DFT results

At the r²SCAN level, monoclinic PdP2O6 in C2/c, monoclinic shows an average Bader volume per Pd atom of 20.9 Å³, an average Bader volume per P atom of 2.9 Å³ and an average Bader volume per O atom of 15.8 Å³. According to HSE06+SOC, holes in monoclinic AgCdGaTe3 in Cm, monoclinic has a S (300 K, doping 1e+18 cm⁻³) of 380 μV/K, a S (300 K, doping 1e+19 cm⁻³) of 205 μV/K, a S (300 K, doping 1e+20 cm⁻³) of 93 μV/K and a S (300 K, doping 1e+21 cm⁻³) of 25 μV/K. According to r2SCAN+rVV10, tetragonal Cs2PdI2Br4 in I4/mmm, tetragonal has an electric field gradient (EFG) V_zz at cesium nuclei of 3.42 ×10²¹ V/m², an EFG asymmetry (Cs) of 0.00, a Cs quadrupolar coupling magnitude of 0.283 MHz, a highest ν_NQR(Cs) of 0.061 MHz, an electric field gradient (EFG) V_zz at iodine nuclei of 120 ×10²¹ V/m² and an EFG asymmetry (I) of 0.00. According to r²SCAN, YAu2Sn in Fm-3m has a Sn 5p PDOS per atom integrated over occupied states of 3.0 and a centroid of the occupied Sn 5p PDOS (E_F = 0) of -3.56 eV. At the HSE06 level, Ga3Cm(BO3)4 in R32 shows a calculated band gap of 6.39 eV. At the r2SCAN+rVV10 and r2SCAN level, V2O5 in Pnma shows an electron Fröhlich coupling constant of 4.07, an electron polaron stabilization energy of 302 meV, an α_h of 3.78, a hole-polaron binding energy E_b of 295 meV and an average energy of the polar longitudinal-optic modes of 76 meV. According to r²SCAN, tetragonal LaMn4Al8 in I4/mmm, tetragonal has a high-frequency edge of the phonon DOS of 380 cm-1, a phonon band centre of 228 cm-1, a Debye temperature from the mean phonon frequency of 437 K, a widest phononic band gap of 0 cm-1, a vibrational zero-point energy of 42.4 meV per atom and a heat capacity per unit mass at constant volume and 298 K of 0.507 kJ/(kg K). According to r2SCAN+U+rVV10, Li3Mn2Br8 in C2/m has a shortest Mn–Br distance of 2.44 Å and a shortest Li–Br distance of 2.69 Å. At the r2SCAN+rVV10 level, Cs3TcN3 in C2/m shows a calculated band gap of 1.04 eV. At the r2SCAN with HSE06 band edges level, a missing oxygen atom (v(O)) in orthorhombic ZnSeO3 in Pnma, orthorhombic (Wyckoff 8d, x = 0.19, y = 0.08, z = 0.37) (remark: further charges may be stable) shows a luminescence band width at 300 K for capture of a hole by the defect with charge -2 of 0.64 eV. According to r2SCAN+rVV10, monoclinic Y2Ag2Te3S in Cm, monoclinic has a b-axis hole effective mass of 0.34 mₑ, a m_h* (∥ c) of 0.40 mₑ and an effective mass of holes in the a direction of 0.55 mₑ. At the r2SCAN+rVV10 with HSE06 band edges level, Li on Zn's site in CdZnSe2 in I-42d shows an acceptor level (0/-) above E_v of 0.07 eV and an acceptor level (0/-) below E_c of 1.83 eV. According to HSE06, the Sc 2p3/2 core level of delafossite CuScO2 in R-3m, rhombohedral has a binding energy E_B (E_VBM = 0) of 399.34 eV. At the r²SCAN level, MoPt2-type WPt2 shows a DOS at E_F of 0.55 per eV per atom. At the r²SCAN level, ZrTiRh4Zn2 in P4/mmm shows a shortest Rh–Zn distance of 2.63 Å, a shortest Ti–Rh distance of 2.63 Å and a shortest Zr–Rh distance of 2.70 Å. According to r²SCAN, orthorhombic Sr2PbF6 in Immm, orthorhombic has a Sr rms displacement from equilibrium along a, ⟨u_a²⟩^(1/2), at 298 K of 0.085 Å, an rms displacement of Sr along the b axis at 298 K of 0.085 Å, a u_rms of Sr along c at 298 K of 0.086 Å, a Pb rms displacement from equilibrium along a, ⟨u_a²⟩^(1/2), at 298 K of 0.091 Å, an rms displacement of Pb along the b axis at 298 K of 0.091 Å and a u_rms of Pb along c at 298 K of 0.091 Å.